{"formula": "TiFeLa₂Se₆", "sg": "Fm3̄m, #225", "xc": "MACE-MPA-0 (machine-learned potential)", "unit-cell volume [Å³]": 918.9, "number of atoms in the cell": 40}
{"formula": "Hg2SSe", "sg": "P3m1", "xc": "DFT-PBEsol", "unit-cell volume [Å³]": 108.6, "number of atoms in the cell": 4}
{"formula": "2H-tin disulfide", "xc": "r2SCAN+rVV10", "unit-cell volume (3 atoms) [Å³]": 69.21}
{"formula": "Ag₃LaF₁₂", "sg": "R3̄c, #167", "xc": "DFT-r2SCAN", "unit-cell volume (hexagonal axes, 96 atoms) [Å³]": 1295}
{"formula": "Hf₂TaC₂", "sg": "R3̄m, #166", "xc": "DFT-PBEsol", "unit-cell volume (hexagonal axes) [Å³]": 206.9, "number of atoms in the cell": 15}
{"formula": "ScK₃H₄F₂", "sg": "P1̄, #2", "xc": "DFT-r2SCAN", "unit-cell volume (Z = 1) [Å³]": 178.5}
{"formula": "IrSi₂", "sg": "Fm3̄m, #225", "xc": "PET-OMat-S (machine-learned potential)", "unit-cell volume (Z = 4) [Å³]": 187.7}
{"formula": "ordered Ge₀.₇₅Si₀.₂₅", "sg": "C2/m, #12", "xc": "DFT-PBE", "unit-cell volume (16 atoms) [Å³]": 368.9}
{"formula": "ordered InP₀.₈As₀.₂", "sg": "Imm2, #44", "xc": "GFN1-xTB (tight binding)", "unit-cell volume (20 atoms) [Å³]": 537.3}
{"formula": "iron telluride (FeTe)", "sg": "I4̄m2, #119", "xc": "r2SCAN+rVV10", "unit-cell volume (4 atoms) [Å³]": 110.2, "volume per atom [Å³]": 27.56}
{"formula": "In5ScN6", "sg": "P31m", "xc": "DFT-PBEsol", "unit-cell volume [Å³]": 183.3, "number of formula units Z": 1}
{"formula": "CuNbB₂O₆", "sg": "R3̄, #148", "xc": "DFT-r2SCAN", "unit-cell volume (hexagonal axes, Z = 3) [Å³]": 294.6}
{"formula": "Pb₃GeTe₄", "sg": "R3̄m, #166", "xc": "rev-vdW-DF2", "unit-cell volume (hexagonal axes, Z = 3) [Å³]": 782.4}
{"formula": "Pt₄SO₃", "sg": "I4̄2m, #121", "xc": "DFT-r2SCAN", "unit-cell volume [Å³]": 227.7, "number of atoms in the cell": 16, "volume per atom [Å³]": 14.23}
{"formula": "Ca2PdPt3", "sg": "R-3m", "xc": "DFT-r2SCAN", "unit-cell volume (hexagonal axes, 18 atoms) [Å³]": 336.1}
{"formula": "PbZrO₄", "sg": "I4₁/a, #88", "xc": "DFT-r2SCAN", "unit-cell volume (24 atoms) [Å³]": 292.0, "volume per atom [Å³]": 12.17}
{"formula": "Si2O(BO3)2", "sg": "P-3", "xc": "DFT-r2SCAN", "unit-cell volume [Å³]": 138.5, "number of atoms in the cell": 11, "volume per atom [Å³]": 12.59}
{"formula": "NdP₅", "sg": "P2₁/m, #11", "xc": "DFT-PBEsol", "remark": "doubtful: this method may have relaxed the cell to another structure than the given one", "unit-cell volume [Å³]": 223.6, "number of atoms in the cell": 12}
{"formula": "GaCu₁₁La", "sg": "C2/m, #12", "xc": "DFT-r2SCAN", "unit-cell volume (26 atoms) [Å³]": 353.3, "volume per atom [Å³]": 13.59}
{"formula": "Mo2CrTaN4", "sg": "P-3m1", "xc": "DFT-r2SCAN", "unit-cell volume [Å³]": 77.86, "number of formula units Z": 1}
{"formula": "Ca₆SiGeO₂", "sg": "Imm2, #44", "xc": "SevenNet-l3i5 (machine-learned potential)", "unit-cell volume (20 atoms) [Å³]": 425.1}
{"formula": "InSc₂YN₄", "sg": "R3̄m, #166", "xc": "PET-MAD-S 1.6+D3(BJ) (machine-learned potential)", "unit-cell volume (hexagonal axes) [Å³]": 295.0, "number of formula units Z": 3}
{"formula": "MgY2SiSe6", "sg": "R-3", "xc": "DFT-PBEsol", "unit-cell volume (hexagonal axes) [Å³]": 721.8, "number of atoms in the cell": 30}
{"formula": "Bi₃TeS₂", "sg": "P3̄m1, #164", "xc": "r2SCAN+rVV10", "unit-cell volume [Å³]": 360.6, "number of formula units Z": 2}
{"formula": "Ca2NiPtGa", "sg": "Cm", "xc": "r2SCAN-L", "unit-cell volume [Å³]": 202.1, "number of atoms in the cell": 10}
{"formula": "C₇H₄Br₂O", "sg": "P2₁/m, #11", "xc": "r2SCAN+D3(BJ)", "unit-cell volume [Å³]": 355.1, "number of atoms in the cell": 28}
{"formula": "Sc₅YN₆", "sg": "Cmmm, #65", "xc": "DFT-PBEsol", "unit-cell volume [Å³]": 281.0, "number of atoms in the cell": 24}
{"formula": "spinel tin nitride", "sg": "Fd3̄m, #227", "xc": "DFT-r2SCAN", "unit-cell volume [Å³]": 738.1, "number of atoms in the cell": 56}
{"formula": "Ga₂Mg₂Ca", "sg": "C2/m, #12", "xc": "DFT-r2SCAN", "unit-cell volume (Z = 2) [Å³]": 234.2, "volume per atom [Å³]": 23.42}
{"formula": "B₂₁O₂₄N₅", "sg": "P312, #149", "xc": "DFT-HSE06", "unit-cell volume (Z = 1) [Å³]": 1292, "volume per atom [Å³]": 25.85}
{"formula": "ordered CdS₀.₅Se₀.₅", "sg": "R3m, #160", "xc": "PET-OMat-S (machine-learned potential)", "unit-cell volume (hexagonal axes, 12 atoms) [Å³]": 335.7}
{"formula": "AgPdO₂", "sg": "P2/m, #10", "xc": "Hartree-Fock", "unit-cell volume (8 atoms) [Å³]": 109.2, "volume per atom [Å³]": 13.65}